[r2SCAN] Zr3RuFe2 (P4/mmm) (remark: doubtful): atomic volume = 16.8 A^3/atom
[HSE06] BaRh2Si9 (C2/c), indium atom occupying a silicon lattice site (In_Si), site 8f at 0.0 0.34 0.52: (-1/0) thermodynamic transition level above the valence band edge = 0.00 eV, (-1/0) thermodynamic transition level below the conduction band edge = 0.34 eV
[r2SCAN] Sr3ScTa2O9 (P-3m1): L* value = 26, a* value = 4, CIELAB b* (+ yellow, − blue) = -12, chroma C* = 13
[r2SCAN] Ge3SiS8 (P-4) (remark: without LO-TO splitting): highest optical phonon frequency at Γ = 537 cm^-1